Q: What does HSE06 hybrid DFT give for Au$_\text{i}$ migration in zircon-type HfSiO$_4$ (+1 charge state) (remark: this method missed its lab check)?
A: The migration barrier along [0 0 1] is 0.15 eV.

Task: estimate the RPA+ on r2SCAN's orbitals result for diffusion of the N$_\text{O}$-V$_\text{O}$ complex in monoclinic ZrO$_2$ (-1 charge state) (remark: this method missed its lab check).
Answer: migration barrier along [0 1 0] 2.79 eV